HSE run on K2SrP4O12 (space group I-4) finished: electronic permittivity = 2.30, refractive index = 1.52, birefringence = 0.019, reflectance below the gap = 0.042, electronic polarisability = 20.3 Å³ per formula unit
revPBE run on stibnite Sb2S3 (space group Pnma) (remark: it relaxed far from the starting structure) finished: electronic permittivity = 7.00; vs measured: electronic permittivity = 7.2 (orthorhombic, in the basal plane)
HSE run on CoZr2S4 (space group #8) finished: electronic permittivity = 16.5, refractive index = 4.07, birefringence = 1.738, reflectance below the gap = 0.366, electronic polarisability = 27.2 Å³ per formula unit
HSE run on tetragonal spinel copper chromite finished: electronic permittivity = 5.36, refractive index = 2.32, birefringence = 0.064, reflectance below the gap = 0.158, electronic polarisability = 10.1 Å³ per formula unit
r2SCAN and HSE06 run on Ag2MnGeS4 (space group I-4) finished: electronic permittivity = 5.71, ionic permittivity = 2.57, refractive index = 2.39, birefringence = 0.032, reflectance below the gap = 0.168, electronic polarisability = 25.8 Å³ per formula unit
r2SCAN and r2SCAN+rVV10 run on Sr4BiSbO (space group #107) finished: electronic permittivity = 7.61, ionic permittivity = 10.0, refractive index = 2.76, birefringence = 0.092, reflectance below the gap = 0.219, electronic polarisability = 35.5 Å³ per formula unit
HSE run on BaHf2O5 (space group #12) finished: electronic permittivity = 3.74, refractive index = 1.93, birefringence = 0.020, reflectance below the gap = 0.101, electronic polarisability = 13.6 Å³ per formula unit
HSE run on Y4Zr3O12 (space group #2) finished: electronic permittivity = 3.95, refractive index = 1.99, birefringence = 0.050, reflectance below the gap = 0.109, electronic polarisability = 29.8 Å³ per formula unit
r2SCAN and PBEsol+U run on Mg5MnSe6 (space group C2/m) finished: electronic permittivity = 7.08, ionic permittivity = 12.4, refractive index = 2.66, birefringence = 0.002, reflectance below the gap = 0.206, electronic polarisability = 39.2 Å³ per formula unit
r²SCAN run on CuCd2InS4 (space group #121) finished: electronic permittivity = 7.19, ionic permittivity = 3.31, refractive index = 2.68, birefringence = 0.048, reflectance below the gap = 0.209, electronic polarisability = 29.9 Å³ per formula unit
r²SCAN run on SrSiTeO6 (space group #149) finished: electronic permittivity = 3.14, ionic permittivity = 5.60, refractive index = 1.77, birefringence = 0.139, reflectance below the gap = 0.077, electronic polarisability = 11.5 Å³ per formula unit
r2SCAN+U and HSE06 run on Sr5Cr3O12F (space group #4) finished: electronic permittivity = 3.22, refractive index = 1.80, birefringence = 0.022, reflectance below the gap = 0.081, electronic polarisability = 32.4 Å³ per formula unit, highest polar longitudinal frequency = 909 cm-1